DFT results

Formula	Space group	Functional	Result
NdSbTe	P4/nmm, tetragonal	PBEsol, harmonic	upper bound over lower bound of the lowest phononic bandgap from DFT-PBEsol (taken as 1 without a gap) 1; E$_{ZPE}$ from PBEsol phonons 19.6 meV per atom; vibrational entropy at 298 K (PBEsol) 129.6 J/(mol K)
Hf$_3$Zr$_3$IrAl$_2$	P$\bar{6}$2m, hexagonal	PET-MAD, quasi-harmonic to first order, at constant pressure, on a structure that the potential relaxed and DFT didn't	heat capacity at constant pressure at 300 K by a learned potential 214.2 J/(mol K)